Simulation summary

compound, space group, system, theory, remark, result
BaAg3Sb2, C2/m, -, HSE06, -, calculated band gap 0.0 eV
hexagonal Ni₃In₂Sn, "P6/mmm, #191", -, SCAN+rVV10, -, DOS within ~0.2 eV of EF 0.516 states/eV per atom
orthorhombic CuAsSe₂, "Pnma, #62", "2D slab, 1 monolayer", rVV10, -, cleaving energy 0.6 J m⁻²
rhombohedral AlSiS, "R3̄m, #166", positive charge carriers (holes), r2SCAN+SOC, "The undoped crystal's own electrons and holes change the coefficient by 10 μV/K or more up to 10¹⁸ per cm³ at 900 K, and the second set's often at heavier doping and lower temperature too. Those values hang on the gap, and on giving electrons and holes the same relaxation time. r2SCAN usually makes a gap too narrow. HSE06 gives these bands a gap of 1.47 eV", peak relaxation-time-normalized power factor at 300 K 10 ×10¹⁰ W/(m K² s); peak relaxation-time-normalized power factor at 600 K 21 ×10¹⁰ W/(m K² s); peak relaxation-time-normalized power factor at 900 K 30 ×10¹⁰ W/(m K² s)
tavorite LiFe(SO4)F, P-1, -, r2SCAN+U, -, linear pressure coefficient of Eg -12.7 meV/GPa; calculated hydrostatic deformation potential of the gap (dE_g/dlnV) 0.73 eV; calculated dE_g^dir/d ln V 0.66 eV; logarithmic derivative of the magnetic moment with respect to volume 0.02; bulk modulus of elasticity 57.7 GPa
zinc-blende InP, F-43m, K on In's site, DD-RSH-CAM, further charges may be stable, ZPL energy for hole capture by the -1 charge state 0.96 eV; relaxation energy for hole capture in charge state -1 0.87 eV; avg. phonon energy (h⁺ capture at q = -1) 10 meV; lower limit on the Huang–Rhys factor for hole capture by a center of charge -1 87.7; crossing-point barrier for nonradiative multiphonon hole capture by the center in charge state -1 0.00 eV
monoclinic SnSH₂, "Cm, #8", -, rev-vdW-DF2, -, atomic volume 23 Å³ per atom
tetragonal Fe₂CoIr₅, "I4/mmm, #139", 193Ir Mössbauer parameters, r2SCAN, -, site-averaged isomer shift δIS (rel. to Ir metal) 0.54 mm/s
tetragonal PdNi₂Al, "P4/mmm, #123", at 2.5 GPa, EAM (force field), -, min. optical phonon freq. at Γ (imag. as negative) 133.8 cm^-1
trigonal Sc₃Mg₂Pd₄, "P3̄m1, #164", -, r2SCAN, -, per-atom electron population of the occupied Sc(3d) states 1.8; centroid of the occupied Sc 3d PDOS (EF = 0) -2.07 eV; per-atom electron population of the occupied Pd(4d) states 9.4; centroid of the occupied Pd 4d PDOS (EF = 0) -3.49 eV
triclinic ordered Hf₀.₅Ti₀.₅O₂, "P1̄, #2", Nb_Hf, HSE06, -, full width at half maximum of the emission band at 300 K for hole capture at charge 0 0.67 eV
tetragonal ordered BaGa₀.₅Al₃.₅, "P4̄m2, #115", -, r2SCAN, -, imaginary part of the dielectric constant due to interband transitions at 0.5 eV 27; imaginary part of the dielectric constant due to interband transitions at 0.75 eV 27; imaginary part of the dielectric constant due to interband transitions at 1 eV 22; imaginary part of the dielectric constant due to interband transitions at 1.25 eV 22; imaginary part of the dielectric constant due to interband transitions at 1.5 eV 23; imaginary part of the dielectric constant due to interband transitions at 2 eV 32